LDA predicts that LiCaZn$_{12}$ (Fm-3c) has a cell volume of 1609 Å³ and a number of atoms in the cell of 112.